DFT results

When Al₆P₂NAs₃ in P31m is calculated with DFT-PBE, the Vickers hardness (empirical model) is 7.003 GPa, the aggregate compressional wave velocity V_P is 6.718 km/s, the S-wave velocity of the polycrystalline material is 3.794 km/s and the θ_D from the mean sound velocity is 463.9 K.